Formula & Space group & Functional & e-ph coupling parameter for 0.05 excess electrons per atom using the r²SCAN functional & ω$_{log}$ (r2SCAN, electron doping of 0.05 e/atom) [meV] & T$_{c}$ (anisotropic, r2SCAN, 0.05 e⁻/atom doping) [K] & Superconducting critical temperature T$_{c}$ with 0.05 added electrons per atom in r2SCAN [K] \\
\hline
CaAg$_{2}$O$_{4}$ & No. 88 & r2SCAN & 0.255 & 28.9 & 0.0 & 0.0 \\